Computed values

r2SCAN+DMFT at 600 K with a fixed double counting, paramagnetic predicts that monoclinic Hf2Fe2BeSiH2 (C2/m, #12) (double counting: fixed, bands: r2scan, kelvin: 600) has a paramagnet's gap by DMFT of 0.0 eV.